DFT results

Task: estimate the r2SCAN+rVV10 result for BaBiGa (space group P6₃mc).
Answer: barycentre of the filled part of the Bi 6s band referenced to the Fermi energy -11.40 eV, electron occupation of the 6p subshell per bismuth atom 3.8 and barycentre of the filled part of the Bi 6p band referenced to the Fermi energy -2.94 eV